| formula | symmetry | theory | bulk modulus [GPa] |
|---|---|---|---|
| poitevinite (CuSO$_{4}$·H$_{2}$O) | - | r2SCAN | 47 |
| Ca$_{2}$Na$_{2}$SeTeF$_{2}$ | P4mm, no. 99 | HSE06 | 44 |
| YTaN$_{2}$ (yttrium tantalum nitride) | P6$_{3}$/mmc, no. 194 | r2SCAN | 260 |
| Ca-Y compound Ca$_{8}$Y | I4/mmm, no. 139 | PBEsol | 20 |
| ZnAlPSe | R3m, no. 160 | MACE-MPA-0 (machine-learned potential) | 75 |
| AgSe (silver selenide) | C2/c, no. 15 | r2SCAN | 42 |
| K$_{3}$V$_{3}$O$_{8}$ (potassium vanadium oxide) | P$\bar{3}$m1, no. 164 | r2SCAN | 61 |
| Ag$_{2}$FeGeS$_{4}$ | I$\bar{4}$2m, no. 121 | r2SCAN | 65 |
| CrIr2V3O12 | Imma | r2SCAN+U | 105 |
| Nb$_{2}$CP MAX phase | - | r2SCAN | 233 |
| Ti$_{3}$Sb (titanium antimonide) | Pm$\bar{3}$n, no. 223 | r2SCAN | 120 |
| MoRuB$_{4}$ (molybdenum ruthenium boride) | Pmmn, no. 59 | r2SCAN | 303 |
| AuCu3-type ScPd$_{3}$ | - | r2SCAN | 159 |
| Ta2MoIr | Fm-3m | r2SCAN | 271 |
| NpOSe | P4/nmm | r2SCAN | 115 |
| CoAlO$_{3}$ (cobalt aluminum oxide) | R$\bar{3}$, no. 148 | r2SCAN | 263 |